DFT results

formula & space group & functional & result \\
\hline
CsLaCdTe3 & Cmcm & r²SCAN & unit cell volume (24 atoms) 984.6 Å³ \\
cubic perovskite lead metastannate & - & LAK & unit cell volume 68.83 Å³; number of atoms in the cell 5; volume per atom 13.77 Å³ \\
Ca2Hg2ZrTi3O12 & P21/c & r²SCAN & unit cell volume 467.6 Å³; number of formula units Z 2; volume per atom 11.69 Å³ \\
Ag3TaTe2Se2 & Cmm2 & r2SCAN+rVV10 & unit cell volume 487.5 Å³; number of formula units Z 2 \\
LiGeS2 & P-1 & r²SCAN & unit cell volume 507.8 Å³; number of formula units Z 6 \\
Os3Al5 & P4/mmm & r²SCAN & unit cell volume (Z = 1) 109.7 Å³; volume per atom 13.71 Å³ \\
Ga2TeSe & P3m1 & PBE+D3(BJ) & unit cell volume 217.2 Å³; number of formula units Z 2 \\
EuCdGeS4 & Ama2 & GGA-PBEsol & unit cell volume 639.0 Å³; number of atoms in the cell 28; volume per atom 22.82 Å³ \\
SnRu2Se4 & Pca21 & r2SCAN+rVV10 & unit cell volume (56 atoms) 1080 Å³; volume per atom 19.28 Å³ \\
TlV3O9 & C2/m & r2SCAN+rVV10 & unit cell volume 625.6 Å³; number of formula units Z 4 \\
MnCo2Ga3 & P4/mmm & SevenNet-l3i5 (machine-learned potential) & unit cell volume 74.78 Å³; number of formula units Z 1 \\
copper aluminium diselenide & P42/m & r2SCAN+D3(BJ) & unit cell volume 198.8 Å³; number of atoms in the cell 8; volume per atom 24.85 Å³ \\
fluorite-type strontium chloride & Fm-3m & r²SCAN & unit cell volume 340.0 Å³; number of atoms in the cell 12 \\
Cu8MnAl15O32 & C2/m & r2SCANh & unit cell volume 1045 Å³; number of atoms in the cell 112 \\
3R-silver indium oxide & - & GGA-PBEsol & unit cell volume (hexagonal axes) 175.2 Å³; number of formula units Z 3 \\
CsTl2I3 & P-3m1 & GGA-PBEsol & unit cell volume 271.7 Å³; number of formula units Z 1; volume per atom 45.29 Å³ \\